Computed values

Calculations on Sc2Pt3In5 (space group Cmc21) with DFT (r2SCAN) yield a number of electrons in occupied 5p states per In atom of 2.2 and a normalized first moment of the occupied In 5p projected density of states about E_F of -3.42 eV.